Computed values

Within SevenNet-0 (machine-learned potential), Ba₆Ru₂N₆O (space group R3̄) is found to have a unit-cell volume (hexagonal axes, 45 atoms) of 1006 Å³. Within DFT-PBEsol, VW₂B₂ (space group P4/mbm) is found to have a unit-cell volume (10 atoms) of 107.0 Å³ and a volume per atom of 10.70 Å³. Within B3LYP, omega-WB₂ is found to have a unit-cell volume of 111.4 Å³ and a number of atoms in the cell of 12. Al₄Sb₂AsBi (space group I4̄2m) was studied in DFT-PBE, where its unit-cell volume equals 931.0 Å³ and its number of atoms in the cell equals 32. Within DFT-r2SCAN, CoThN2 (space group P4/mmm) is found to have a unit-cell volume of 50.24 Å³, a number of formula units Z of 1 and a volume per atom of 12.56 Å³. Within DFT-HSE06, ZrNb₃Ta₂Au₄ (space group Amm2) is found to have a unit-cell volume of 359.4 Å³, a number of atoms in the cell of 20 and a volume per atom of 17.97 Å³. KMn2PTe (space group I4mm) was studied in r²SCAN+rVV10, where its unit-cell volume equals 247.7 Å³ and its number of atoms in the cell equals 10. Within PET-OMat-S (machine-learned potential), HfAg (space group P4/nmm) is found to have a unit-cell volume (Z = 2) of 78.54 Å³. Within r²SCAN+rVV10, CsGaO2 (space group I-42d) is found to have a unit-cell volume of 280.0 Å³ and a number of atoms in the cell of 16. PdAuAgIn (space group P4₂/mmc) was studied in DFT-r2SCAN, where its unit-cell volume equals 139.2 Å³ and its number of formula units Z equals 2. Nd₃NbO₇ (space group Cmcm) was studied in DFT-HSE06, where its unit-cell volume (44 atoms) equals 627.9 Å³ and its volume per atom equals 14.27 Å³. Within PET-OMAD-S (machine-learned potential), PdTl2Si2 (space group P-3m1) is found to have a unit-cell volume (Z = 1) of 106.8 Å³. Within PET-OMat-S (machine-learned potential), CdCu₄O₅ (space group Cm) is found to have a unit-cell volume (20 atoms) of 246.8 Å³. Within DFT-r2SCAN, CaMgAg4 (space group F-43m) is found to have a unit-cell volume (24 atoms) of 493.2 Å³. Pt₃Ni₄ (space group Immm) was studied in DFT-PBEsol, where its unit-cell volume equals 175.4 Å³ and its number of formula units Z equals 2. Within GFN1-xTB (tight binding), SiGe (space group R-3m) is found to have a unit-cell volume (hexagonal axes) of 551.9 Å³, a number of formula units Z of 12 and a volume per atom of 23.00 Å³. Within MACE-MPA-0 (machine-learned potential), IrPtSi2 (space group P21/m) is found to have a unit-cell volume (8 atoms) of 119.0 Å³. Mg₃OCl₄ (space group Ima2) was studied in DFT-PBE, where its unit-cell volume (32 atoms) equals 983.7 Å³. Hg₄ZnS₄Te (space group Imm2) was studied in PET-MAD-S 1.6 (machine-learned potential), where its unit-cell volume (20 atoms) equals 526.3 Å³. Within DFT-r2SCAN, Nb₁₄MoIn (space group P4/mmm) is found to have a unit-cell volume (Z = 1) of 289.1 Å³. Cu (space group Im-3m) was studied in PET-MAD-S 1.6 (machine-learned potential), where its unit-cell volume equals 22.94 Å³ and its number of atoms in the cell equals 2. Within DFT-r2SCAN, La3Ru2Sn2 (space group Immm) is found to have a unit-cell volume (Z = 2) of 389.6 Å³. Within r²SCAN+rVV10, Rb₂GeBr₄ (space group I4/mmm) is found to have a unit-cell volume of 499.2 Å³ and a number of atoms in the cell of 14. Mo₂Ge (space group P4/nmm) was studied in r²SCAN+SOC, where its unit-cell volume (Z = 2) equals 93.78 Å³.